Calculated properties

crystal & space group & method & result \\
\hline
CrFe6Ge & Pm-3 & r2SCAN & energy above the hull (EAH) 105 meV/atom; cohesive energy 4.36 eV atom⁻¹; total DOS at the Fermi energy 0.59 per eV per atom; band value of the electronic specific heat coefficient 11.12 mJ/(mol K²); volumetric mass density 7.73 g/cc \\
Ba2Ru2Ge2C & C2/m & r2SCAN & energy above the hull (EAH) 0.0 meV/atom; cohesive energy 5.06 eV atom⁻¹; total DOS at the Fermi energy 0.32 per eV per atom; band value of the electronic specific heat coefficient 5.25 mJ/(mol K²); volumetric mass density 6.53 g/cc \\
V5Ge3C & P63/mcm & r2SCAN & energy above the hull (EAH) 21 meV/atom; cohesive energy 5.20 eV atom⁻¹; total DOS at the Fermi energy 0.60 per eV per atom; band value of the electronic specific heat coefficient 12.69 mJ/(mol K²); volumetric mass density 7.04 g/cc \\
Zr2VPt9 & P4/mmm & r2SCAN & energy above the hull (EAH) 17 meV/atom; cohesive energy 6.50 eV atom⁻¹; total DOS at the Fermi energy 0.37 per eV per atom; band value of the electronic specific heat coefficient 10.6 mJ/(mol K²); volumetric mass density 17.39 g/cc; energy of formation including the spin-orbit interaction -0.877 eV atom⁻¹ \\
Co10AlB3 & Fm-3m & r2SCAN & energy above the hull (EAH) 65 meV/atom; cohesive energy 5.09 eV atom⁻¹; total DOS at the Fermi energy 0.92 per eV per atom; band value of the electronic specific heat coefficient 30.5 mJ/(mol K²); volumetric mass density 7.79 g/cc \\
MgTi4GaC2 & P-6m2 & r2SCAN & energy above the hull (EAH) 45 meV/atom; cohesive energy 5.50 eV atom⁻¹; total DOS at the Fermi energy 0.46 per eV per atom; band value of the electronic specific heat coefficient 8.64 mJ/(mol K²); volumetric mass density 4.42 g/cc \\
CaPaNi2P2 & P-3m1 & r2SCAN & energy above the hull (EAH) 0.0 meV/atom; cohesive energy 5.25 eV atom⁻¹; total DOS at the Fermi energy 0.56 per eV per atom; band value of the electronic specific heat coefficient 7.92 mJ/(mol K²); volumetric mass density 7.24 g/cc; energy of formation including the spin-orbit interaction -1.173 eV atom⁻¹ \\
Ca7La2Y2O9 & I4/mmm & r2SCAN, harmonic, at constant volume & harmonic vibrational heat capacity at 298 K calculated with r2SCAN 430 J/(mol K) \\
MgPd2Zn & P4/mmm & r2SCAN & energy above the hull (EAH) 14 meV/atom; cohesive energy 3.50 eV atom⁻¹; total DOS at the Fermi energy 0.23 per eV per atom; band value of the electronic specific heat coefficient 2.16 mJ/(mol K²); volumetric mass density 8.50 g/cc \\
YHf2Ga4 & I4/mmm & r2SCAN & energy above the hull (EAH) 116 meV/atom; cohesive energy 4.59 eV atom⁻¹; total DOS at the Fermi energy 0.57 per eV per atom; band value of the electronic specific heat coefficient 9.38 mJ/(mol K²); volumetric mass density 8.88 g/cc; energy of formation including the spin-orbit interaction -0.561 eV atom⁻¹ \\
Ba2SrCaTe4 & P2/m & r2SCAN+rVV10 & lattice vibrational entropy at 50 K 67.2 J/(mol K); lattice vibrational entropy at 100 K 167.2 J/(mol K); lattice vibrational entropy at 200 K 293.6 J/(mol K); lattice vibrational entropy at 298 K 370.4 J/(mol K); lattice vibrational entropy at 600 K 508.8 J/(mol K); lattice vibrational entropy at 1000 K 610.4 J/(mol K) \\
Hg3AsS4Cl & P63mc & r2SCAN+rVV10 & CV at 50 K 92.7 J/(mol K); CV at 100 K 144.0 J/(mol K); CV at 200 K 193.5 J/(mol K); CV at 298 K 208.8 J/(mol K); CV at 600 K 220.5 J/(mol K); CV at 1000 K 223.2 J/(mol K) \\
Pd3Cu2Ga4 & C2/m & r2SCAN & energy above the hull (EAH) 93 meV/atom; cohesive energy 3.88 eV atom⁻¹; total DOS at the Fermi energy 0.31 per eV per atom; band value of the electronic specific heat coefficient 6.57 mJ/(mol K²); volumetric mass density 9.45 g/cc \\
Sn2Sb2Te5 & P-3m1 & r2SCAN+rVV10 & energy above the hull (EAH) 16 meV/atom; cohesive energy 2.97 eV atom⁻¹; total DOS at the Fermi energy 0.07 per eV per atom; band value of the electronic specific heat coefficient 1.53 mJ/(mol K²); volumetric mass density 6.33 g/cc; energy of formation including the spin-orbit interaction -0.178 eV atom⁻¹ \\
LiN2 & R-3m & r2SCAN, harmonic, at constant volume & harmonic vibrational heat capacity at 298 K calculated with r2SCAN 54.9 J/(mol K) \\
ZnGeN2 & I-42d & r2SCAN & CV at 50 K 8.8 J/(mol K); CV at 100 K 27.6 J/(mol K); CV at 200 K 53.6 J/(mol K); CV at 298 K 70.4 J/(mol K); CV at 600 K 90.0 J/(mol K); CV at 1000 K 96.0 J/(mol K) \\